Simulation summary

YMgCuP2 (P3m1, no. 156) | r2SCAN (remark: signs depend on the cell's orientation) | lattice-mediated part of the Pockels coefficient r13: -3.18 pm/V | lattice-mediated part of the Pockels coefficient r51: -1.28 pm/V | lattice-mediated part of the Pockels coefficient r33: -1.16 pm/V | lattice-mediated part of the Pockels coefficient r22: 0.21 pm/V
Bi2SiO5 (bismuth metasilicate) (Cmc21, no. 36) | r2SCAN (remark: signs depend on the cell's orientation) | lattice-mediated part of the Pockels coefficient r23: 8.08 pm/V | lattice-mediated part of the Pockels coefficient r33: 7.38 pm/V | lattice-mediated part of the Pockels coefficient r42: 6.42 pm/V | lattice-mediated part of the Pockels coefficient r13: 2.09 pm/V | lattice-mediated part of the Pockels coefficient r51: 0.33 pm/V
LuYO3 (C2, no. 5) | r2SCAN (remark: signs depend on the cell's orientation) | lattice-mediated part of the Pockels coefficient r32: -0.21 pm/V | lattice-mediated part of the Pockels coefficient r22: -0.09 pm/V | lattice-mediated part of the Pockels coefficient r43: -0.07 pm/V | lattice-mediated part of the Pockels coefficient r61: 0.01 pm/V | lattice-mediated part of the Pockels coefficient r12: 0.01 pm/V | lattice-mediated part of the Pockels coefficient r52: -0.01 pm/V
Be2GeSiAs4 (I-4, no. 82) | r2SCAN (remark: signs depend on the cell's orientation) | lattice-mediated part of the Pockels coefficient r63: 0.25 pm/V | lattice-mediated part of the Pockels coefficient r41: 0.40 pm/V | lattice-mediated part of the Pockels coefficient r13: -0.07 pm/V | lattice-mediated part of the Pockels coefficient r51: -0.02 pm/V
In4Se3S (P63mc, no. 186) | r2SCAN and r2SCAN+rVV10 (remark: signs depend on the cell's orientation) | lattice-mediated part of the Pockels coefficient r13: -0.03 pm/V | lattice-mediated part of the Pockels coefficient r51: -0.07 pm/V | lattice-mediated part of the Pockels coefficient r33: -0.13 pm/V
Sr5CaAl2O8F2 (Fmm2, no. 42) | r2SCAN (remark: signs depend on the cell's orientation) | lattice-mediated part of the Pockels coefficient r42: 0.67 pm/V | lattice-mediated part of the Pockels coefficient r23: 0.26 pm/V | lattice-mediated part of the Pockels coefficient r51: 0.15 pm/V | lattice-mediated part of the Pockels coefficient r33: -0.02 pm/V | lattice-mediated part of the Pockels coefficient r13: 0.04 pm/V
LaInTeO6 (P312, no. 149) | r2SCAN (remark: signs depend on the cell's orientation) | lattice-mediated part of the Pockels coefficient r22: 1.30 pm/V | lattice-mediated part of the Pockels coefficient r41: 0.47 pm/V
In2Se2S (I41md) | r2SCAN and r2SCAN+rVV10 (remark: signs depend on the cell's orientation) | lattice-mediated part of the Pockels coefficient r33: -0.67 pm/V | lattice-mediated part of the Pockels coefficient r13: 0.07 pm/V | lattice-mediated part of the Pockels coefficient r51: -0.97 pm/V
Ti2RuPdSb2 (I-42d, no. 122) | r2SCAN (remark: signs depend on the cell's orientation) | lattice-mediated part of the Pockels coefficient r63: 1.40 pm/V | lattice-mediated part of the Pockels coefficient r41: 1.04 pm/V
AlPS4 (aluminium thiophosphate) (I222, no. 23) | r2SCAN and r2SCAN+rVV10 (remark: signs depend on the cell's orientation) | lattice-mediated part of the Pockels coefficient r41: 0.00 pm/V | lattice-mediated part of the Pockels coefficient r52: 0.10 pm/V | lattice-mediated part of the Pockels coefficient r63: 0.20 pm/V
Y2Si(PO4)2(P2O7) (P21212) | r2SCAN (remark: signs depend on the cell's orientation) | lattice-mediated part of the Pockels coefficient r41: -0.48 pm/V | lattice-mediated part of the Pockels coefficient r52: -0.16 pm/V | lattice-mediated part of the Pockels coefficient r63: 0.00 pm/V
In4SiS4 (Cc) | r2SCAN and r2SCAN+rVV10 (remark: signs depend on the cell's orientation) | lattice-mediated part of the Pockels coefficient r11: -7.50 pm/V | lattice-mediated part of the Pockels coefficient r31: -6.96 pm/V | lattice-mediated part of the Pockels coefficient r33: -5.30 pm/V | lattice-mediated part of the Pockels coefficient r21: -3.88 pm/V | lattice-mediated part of the Pockels coefficient r53: -2.87 pm/V | lattice-mediated part of the Pockels coefficient r42: -1.86 pm/V
SrS3 (strontium trisulfide) (P-421m, no. 113) | r2SCAN (remark: signs depend on the cell's orientation) | lattice-mediated part of the Pockels coefficient r41: 0.57 pm/V | lattice-mediated part of the Pockels coefficient r63: 0.51 pm/V
In3AsS3 (Cm, no. 8) | r2SCAN and r2SCAN+rVV10 (remark: signs depend on the cell's orientation) | lattice-mediated part of the Pockels coefficient r42: 4.34 pm/V | lattice-mediated part of the Pockels coefficient r11: -0.09 pm/V | lattice-mediated part of the Pockels coefficient r23: 0.52 pm/V | lattice-mediated part of the Pockels coefficient r62: -1.26 pm/V | lattice-mediated part of the Pockels coefficient r53: 0.21 pm/V | lattice-mediated part of the Pockels coefficient r51: -0.22 pm/V
Mg4Te3S (Pmn21, no. 31) | r2SCAN and r2SCAN+rVV10 (remark: signs depend on the cell's orientation) | lattice-mediated part of the Pockels coefficient r33: -1.20 pm/V | lattice-mediated part of the Pockels coefficient r51: 0.28 pm/V | lattice-mediated part of the Pockels coefficient r42: 0.31 pm/V | lattice-mediated part of the Pockels coefficient r23: 0.33 pm/V | lattice-mediated part of the Pockels coefficient r13: 0.38 pm/V
Mg2ZnTeO6 (R3) | r2SCAN (remark: signs depend on the cell's orientation) | lattice-mediated part of the Pockels coefficient r33: 3.06 pm/V | lattice-mediated part of the Pockels coefficient r13: 0.73 pm/V | lattice-mediated part of the Pockels coefficient r11: -0.28 pm/V | lattice-mediated part of the Pockels coefficient r51: 0.38 pm/V | lattice-mediated part of the Pockels coefficient r41: 0.31 pm/V | lattice-mediated part of the Pockels coefficient r22: 0.14 pm/V